First-principles data

Within r2SCAN+rVV10, monoclinic Ba2UTiS6 (C2/m) is found to have a ΔEf of -2.03 eV per atom.
Within r2SCAN meta-GGA, HfFe4Ga (F-43m) is found to have a size of the spin moment per hafnium atom with spin-orbit interaction included of 0.53 μB, a size of the spin moment per iron atom with spin-orbit interaction included of 2.35 μB and a total spin magnetic moment with spin-orbit coupling of 7.94 μB per formula unit.